Cl8Mn2PbSr [I-4m2] by r²SCAN+U+rVV10 → electrons per atom (filled shells, Pb 6s) 2.0, band centre from the valence band top (filled shells, Pb 6s) -6.25 eV, electrons per atom (filled shells, Pb 6p) 1.2, electrons per atom (filled shells, Mn 3d) 5.2, band centre from the valence band top (filled shells, Mn 3d) -2.61 eV, electrons per atom (filled shells, Cl 3p) 5.7
Mg2TiO4 [P4122], interstitial Ti, in the growth that favours it most by r²SCAN with HSE06 band edges → formation energy with Fermi level in mid gap -2.23 eV
AlIr2Ti [I4/mmm] by DFT (PBEsol) → elastic constant C13 175.7 GPa, elastic constant C33 390.0 GPa, elastic constant C44 127.1 GPa, Drude plasma energy (mean over directions) 4.821 eV, Drude plasma energy (in the basal plane) 1.333 eV, Drude plasma energy (along c) 8.135 eV
Ca2Ge4PtRh [Amm2] by r2SCAN meta-GGA → bulk modulus 73 GPa
TiNiZn4Cd2 [P4/mmm] by DFT (PBEsol) → density of states within about 0.2 eV of the Fermi level 0.410 states/eV per atom
AsCa2Pd3 [R-3m] by SevenNet-l3i5 (machine-learned potential) → lowest optical phonon at the zone centre (negative if imaginary) 49.85 cm⁻¹
Ga4Ti2Zr [I4/mmm] by r2SCAN meta-GGA → phonon-limited resistivity at 300 K 35.0 μΩ cm
Pd5PtTi6 [Immm] by r2SCAN meta-GGA → elastic constant (C11) 217 GPa, elastic constant (C12) 135 GPa, elastic constant (C13) 151 GPa, elastic constant (C22) 269 GPa, elastic constant (C23) 139 GPa, elastic constant (C33) 213 GPa
RaLaFeO4 [I4mm] by r²SCAN+U → magnetic moment 0.00 μB per atom
rutile O2Sn, nearest-neighbor Nb_Sn–Ga_Sn pair by PBE0 → binding energy (positive if they attract) (Ga_Sn(0) + Nb_Sn(+1) → Ga_Sn–Nb_Sn(+1)) 0.23 eV, binding energy (positive if they attract) (Ga_Sn(-1) + Nb_Sn(+1) → Ga_Sn–Nb_Sn(0)) 0.57 eV
Cu2Ni15Sr2 [R-3m] by r2SCAN meta-GGA → site moments (Sr) -0.05 μB
amorphous Si70Ca24Ba6 oxynitride with 68% N by r²SCAN+rVV10 (remark: a learned potential made the glass) → Cahill-Pohl minimum thermal conductivity at 300 K 1.2 W/(m K), Cahill-Pohl minimum thermal conductivity at high temperature 1.5 W/(m K), longitudinal speed of sound 7.22 km/s, transverse speed of sound 4.00 km/s
La2Al3 [Cmce] by r2SCAN meta-GGA → field gradient Vzz (La) 4.69 ×10²¹ V/m², field gradient's asymmetry (La) 0.14, quadrupole coupling size (La) 23.4 MHz, highest NQR line (La) 5.00 MHz
Al3As3InP [Amm2] by HSE06 hybrid DFT → computed band gap 1.73 eV
2H-WSe2 [P63/mmc], Cl on Se's site next to a vacancy of Se by HSE06 hybrid DFT → net spin moment (charge +1) 0 μB, net spin moment (charge 0) 1 μB, net spin moment (charge -1) 0 μB
CNNi6Zn2 [P4/mmm] by r2SCAN meta-GGA → interband ε2 (3 eV) 6.1, interband ε2 (5 eV) 9.8
CoInNiSc [F-43m] by DFT-LDA (remark: doubtful) → volume 14.1 Å³ per atom
Fe3Ge [Pm-3m], Ir substituting for Ge, 1 in 8 by N12 → density of states within about 0.4 eV of the Fermi level 1.004 states/eV per atom, spin polarisation near the Fermi level -31.88 %, net spin moment of the cell 50.17 μB, largest spin moment on one atom 2.141 μB
AuCu4O4P [P-1] by r²SCAN+rVV10 → lead of parallel spins over the best other order -11 meV per magnetic atom
Zr21S8 [I4/m], (110) surface, ending in Zr over S and 3 Zr and, on the other side, ending in S over Zr by r2SCAN meta-GGA → mean surface energy 1.55 J/m², mean tensile surface stress averaged over directions 1.3 N/m
AgBi4Y2 [P-4m2] by r²SCAN+rVV10 → elastic constant (C11) 101 GPa, elastic constant (C12) 59.9 GPa, elastic constant (C13) 45.0 GPa, elastic constant (C33) 79.2 GPa, elastic constant (C44) 23.4 GPa, elastic constant (C66) 42.3 GPa
Sr2CaPd2 [Immm] by r2SCAN meta-GGA → volume 29.4 Å³ per atom
Cl12Cs3Pu4 [Im-3] by r²SCAN+U → nearest neighbours (Pu–Cl) 2.83 Å, nearest neighbours (Cs–Cl) 3.61 Å
IrLa2MgO6 [R-3] by r2SCAN meta-GGA → electrons per atom (filled shells, O 2p) 4.9, band centre from the Fermi level (filled shells, O 2p) -3.96 eV